Computed values

Crystal & Symmetry & Functional & Remark & Result \\
\hline
MgTiSnO$_2$(AsO$_4$)$_2$ & P$\bar{1}$ & HSE06 & - & calculated band gap 4.8 eV \\
NbO$_2$ & P2/c & r2SCAN + spin-orbit coupling & The undoped crystal's own electrons and holes change the coefficient by 10 μV/K or more up to 10²¹ per cm³ at 300 K, up to 10²¹ at 600 K and up to 10²¹ at 900 K, and the second set's often at heavier doping and lower temperature too. Those values, of which some even have their sign reversed, hang on the overlap, and on giving electrons and holes the same relaxation time. r2SCAN can close a real gap & undoped Seebeck coefficient (300 K) 8 μV/K; undoped Seebeck coefficient (600 K) 1 μV/K; undoped Seebeck coefficient (900 K) -5 μV/K \\
CrPt$_9$Al$_2$ & P4/mmm & r²SCAN & - & states at the Fermi level per eV per atom of its element (Cr 3d) 2.11; states at the Fermi level per eV per atom of its element (Pt 5d) 0.89; states at the Fermi level per eV per atom of its element (Al 3p) 0.11 \\
Ba$_2$SrMgSe$_4$ & P2/m & PBEsol & - & mean electron mass 0.40 m_e \\